Calculated properties

formula, space group, case, method, remark, heat of solution ΔH_sol from the pure element [eV]
CsCl-type FeCo, -, isolated P impurity, r²SCAN, it replaces Fe; with a chemical potential of -0.43 eV for the replaced atom, -0.52
tetragonal tantalum arsenide, "I4₁md, #109", isolated W impurity, r²SCAN, it replaces Ta; with a chemical potential of -0.93 eV for the replaced atom, 0.65
cubic W₃Fe₃N, "Fd3̄m, #227", isolated V impurity, r²SCAN, it replaces W; with a chemical potential of 0.0 eV for the replaced atom, -0.90
vanadium aluminum carbide MAX phase, "P6₃/mmc, #194", isolated Fe impurity, r²SCAN, it replaces Al; with a chemical potential of -0.67 eV for the replaced atom, 0.43
C11b Zr₂Cu, -, isolated Al impurity, r²SCAN, it replaces Cu; with a chemical potential of -0.38 eV for the replaced atom, -0.61
orthorhombic TiCoAs, "Pnma, #62", isolated Mn impurity, r²SCAN, it replaces Ti; with a chemical potential of -1.88 eV for the replaced atom, -0.17
A15 niobium-germanium, -, isolated Ga impurity, r²SCAN, it replaces Ge; with a chemical potential of -1.53 eV for the replaced atom, -1.09
Y5Si4, Pnma, dilute Ca solute, r²SCAN, it replaces Y; with a chemical potential of -0.44 eV for the replaced atom, -0.12
Ni3Sn4, C2/m, dilute Ti solute, r²SCAN, it replaces Sn; with a chemical potential of 0.0 eV for the replaced atom, -0.11
CaF2-type cobalt disilicide, -, isolated Bi impurity, r²SCAN, it replaces Si; with a chemical potential of -0.25 eV for the replaced atom, 3.19
tetragonal ZrPdCuSi₂, "I4̄m2, #119", isolated Se impurity, r²SCAN, it replaces Si; with a chemical potential of -0.35 eV for the replaced atom, 1.09
cubic Ti₇VN₈, "Fm3̄m, #225", isolated Sc impurity, r²SCAN, it replaces Ti; with a chemical potential of -2.86 eV for the replaced atom, -3.25
CeZn3, Pnma, dilute As solute, r²SCAN, it replaces Zn; with a chemical potential of -0.3 eV for the replaced atom, -1.89
alpha-molybdenum monoboride, -, dilute boron-site oxygen (O_B), r²SCAN, with a chemical potential of -1.05 eV for the replaced atom, -0.28
tetragonal TmMn₁₂, "I4̄m2, #119", isolated Al impurity, r²SCAN, it replaces Mn; with a chemical potential of 0.0 eV for the replaced atom, -0.62
m-Ni₄B₃, -, dilute nickel-site lanthanum (La_Ni), r²SCAN, with a chemical potential of -0.48 eV for the replaced atom, 2.46